First-principles data

SrAuO2 (Pmma) by DFT-r2SCAN => principal component of the electric field gradient at the strontium site -2.18 ×10²¹ V/m², electric field gradient asymmetry η at the strontium nucleus 0.05, magnitude of C_Q(Sr) 16.1 MHz, highest nuclear quadrupole resonance frequency of strontium 2.67 MHz
SrPtAl9 (P63/mmc, #194) by DFT-r2SCAN => principal component of the electric field gradient at the strontium site -1.96 ×10²¹ V/m², electric field gradient asymmetry η at the strontium nucleus 0.00, magnitude of C_Q(Sr) 14.4 MHz, highest nuclear quadrupole resonance frequency of strontium 2.41 MHz
RbPbNpCl6 (P-31c, #163) by r2SCAN+U => principal component of the electric field gradient at the chlorine site -4.29 ×10²¹ V/m², electric field gradient asymmetry η at the chlorine nucleus 0.71, magnitude of C_Q(Cl) 8.48 MHz, highest nuclear quadrupole resonance frequency of chlorine 4.59 MHz
Hf2TaGa2 (P4/mbm, #127) by DFT-r2SCAN => principal component of the electric field gradient at the hafnium site 1.63 ×10²¹ V/m², electric field gradient asymmetry η at the hafnium nucleus 0.57, magnitude of C_Q(Hf) 133 MHz, highest nuclear quadrupole resonance frequency of hafnium 27.5 MHz, principal component of the electric field gradient at the tantalum site 12.7 ×10²¹ V/m², electric field gradient asymmetry η at the tantalum nucleus 0.00
Y4In2O (I4/mmm, #139) by DFT-r2SCAN => principal component of the electric field gradient at the indium site -3.31 ×10²¹ V/m², electric field gradient asymmetry η at the indium nucleus 0.00, magnitude of C_Q(In) 61.8 MHz, highest nuclear quadrupole resonance frequency of indium 10.3 MHz, principal component of the electric field gradient at the oxygen site 4.07 ×10²¹ V/m², electric field gradient asymmetry η at the oxygen nucleus 0.00
Y2CoPt4Ge3 (P-4m2) by DFT-r2SCAN => principal component of the electric field gradient at the yttrium site 1.77 ×10²¹ V/m², electric field gradient asymmetry η at the yttrium nucleus 0.65, electric field gradient asymmetry η at the cobalt nucleus 0.00
Sr3Pd7Al2 (R-3m, #166) by DFT-r2SCAN => principal component of the electric field gradient at the aluminum site -2.95 ×10²¹ V/m², electric field gradient asymmetry η at the aluminum nucleus 0.00, magnitude of C_Q(Al) 10.5 MHz, highest nuclear quadrupole resonance frequency of aluminum 3.14 MHz
LaMg4Co (Pmma, #51) by DFT-r2SCAN => principal component of the electric field gradient at the lanthanum site 19.3 ×10²¹ V/m², electric field gradient asymmetry η at the lanthanum nucleus 0.23, magnitude of C_Q(La) 96.3 MHz, highest nuclear quadrupole resonance frequency of lanthanum 20.5 MHz, principal component of the electric field gradient at the cobalt site 10.4 ×10²¹ V/m², electric field gradient asymmetry η at the cobalt nucleus 0.21
Ba5H4S2 (R-3m, #166) by r2SCAN+rVV10 => principal component of the electric field gradient at the sulfur site -0.26 ×10²¹ V/m², electric field gradient asymmetry η at the sulfur nucleus 0.00, magnitude of C_Q(S) 0.437 MHz, highest nuclear quadrupole resonance frequency of sulfur 0.218 MHz
Pb3SeS2 (C2/c, #15) by r2SCAN+rVV10 => principal component of the electric field gradient at the selenium site -1.56 ×10²¹ V/m², electric field gradient asymmetry η at the selenium nucleus 0.15
CoRhPt2 (Cmmm, #65) by DFT-r2SCAN => principal component of the electric field gradient at the cobalt site -2.17 ×10²¹ V/m², electric field gradient asymmetry η at the cobalt nucleus 0.92, magnitude of C_Q(Co) 22.0 MHz, highest nuclear quadrupole resonance frequency of cobalt 4.29 MHz, principal component of the electric field gradient at the rhodium site 1.76 ×10²¹ V/m², electric field gradient asymmetry η at the rhodium nucleus 0.77
SrLa2Fe6Si6 (I4/mmm, #139) by DFT-r2SCAN => principal component of the electric field gradient at the strontium site -4.09 ×10²¹ V/m², electric field gradient asymmetry η at the strontium nucleus 0.13, magnitude of C_Q(Sr) 30.2 MHz, highest nuclear quadrupole resonance frequency of strontium 5.03 MHz, principal component of the electric field gradient at the lanthanum site -6.82 ×10²¹ V/m², electric field gradient asymmetry η at the lanthanum nucleus 0.03